DFT results

formula; symmetry; method; remark; result
FeAsS4; C2/m; r2SCAN+rVV10; not the ground state; "unit-cell volume 221.5 Å³; number of formula units Z 2"
ZrAg2Zn; F-43m; r2SCAN; -; "unit-cell volume (Z = 4) 279.5 Å³; volume per atom 17.47 Å³"
Ir3Ga2B; Pmm2; r2SCAN-L; -; "unit-cell volume 80.69 Å³; number of formula units Z 1"
niobium phosphide (NbP); I41md; PBEsol; -; "unit-cell volume 124.4 Å³; number of atoms in the cell 8; volume per atom 15.55 Å³"
TaSi3Ge4; R3m; HSE06; -; "unit-cell volume (hexagonal axes) 533.3 Å³; number of atoms in the cell 24"
Ga6P3SbAs2; Cm; MS-PBEl; -; unit-cell volume (24 atoms) 547.8 Å³
PrRh2Pb; Fm-3m; r2SCAN; -; "unit-cell volume 322.1 Å³; number of atoms in the cell 16"
Sn3Se4; C2/m; HSE06; -; "unit-cell volume (Z = 2) 390.2 Å³; volume per atom 27.87 Å³"
sodium tetrachlorozincate (Na2ZnCl4); Cmmm; r2SCAN; -; unit-cell volume (14 atoms) 331.0 Å³
Mg3Ir2RhSi3; P-62m; r2SCAN+SOC; -; "unit-cell volume 132.2 Å³; number of formula units Z 1"
wurtzite magnesium telluride; -; AM05; -; "unit-cell volume 135.6 Å³; number of formula units Z 2"
SrW2Si2C; P4/mmm; SOGGA11; -; "unit-cell volume (Z = 1) 102.2 Å³; volume per atom 17.04 Å³"